According to r2SCAN meta-GGA, BaZn2GaAl (space group I-4m2) has a unit-cell volume of 220.5 Å³ and a number of atoms in the cell of 10.